Computed values

Ca2RuH4 (I4/mmm)
functional: r2SCANh
E_form: -0.6 eV per atom